DFT results

Compound, Space group, Case, Theory, Remark, Result
hexagonal PaCo₆Si₄ (protactinium cobalt silicide), P6̄m2, -, DFT-r2SCAN, -, plasma frequency 1.94 eV; rms Fermi velocity 2.11 ×10⁵ m/s; resistivity times mean free path 29.3 ×10⁻¹⁶ Ω m²; lowest plasma frequency 1.60 eV; highest plasma frequency 2.48 eV; resistivity times mean free path along best axis 18.5 ×10⁻¹⁶ Ω m²
SrAs3, C2/m, holes, r2SCAN+SOC, "The undoped crystal's own electrons and holes change the coefficient by 10 μV/K or more up to 10²⁰ per cm³ at 300 K, up to 10²⁰ at 600 K and up to 10²⁰ at 900 K, and the second set's often at heavier doping and lower temperature too. Those values, of which some even have their sign reversed, hang on the overlap, and on giving electrons and holes the same relaxation time. r2SCAN can close a real gap", Seebeck coefficient at 300 K (doping 1e+18 per cm³) 17 μV/K; Seebeck coefficient at 300 K (doping 1e+19 per cm³) 18 μV/K; Seebeck coefficient at 300 K (doping 1e+20 per cm³) 29 μV/K; Seebeck coefficient at 300 K (doping 1e+21 per cm³) 12 μV/K
monoclinic Li₂USnSe₄ (lithium uranium tin selenide), P2/m, -, DFT-r2SCAN, -, "electrons per atom (filled shells, U 6d) 2.4; electrons per atom (filled shells, U 5f) 2.9; band centre from the valence band top (filled shells, U 5f) -0.90 eV; electrons per atom (filled shells, Sn 5s) 1.9; band centre from the valence band top (filled shells, Sn 5s) -5.43 eV; electrons per atom (filled shells, Sn 5p) 1.7"
hexagonal Mn-Rh-Ga compound MnRhGa, P6₃/mmc, -, DFT-r2SCAN, -, "electrons per atom (filled shells, Mn 3d) 5.5; band centre from the Fermi level (filled shells, Mn 3d) -2.87 eV; electrons per atom (filled shells, Rh 4d) 8.5; band centre from the Fermi level (filled shells, Rh 4d) -2.68 eV; electrons per atom (filled shells, Ga 4s) 1.2; band centre from the Fermi level (filled shells, Ga 4s) -7.34 eV"